Calculated properties

Q: What does r2SCAN meta-GGA give for LaB4 (P4/mbm)?
A: The volume of the conventional unit cell (20 atoms) is 224.6 Å³.